First-principles data

compound & symmetry & system & method & elastic shear modulus [GPa] & elastic modulus [GPa] \\
\hline
HfCo4Ge2 & P42/mnm & no spin & DFT-PBE & 74 & 197 \\
Sn2Au2La & P4/nmm & - & DFT-r2SCAN & 16.1 & 46 \\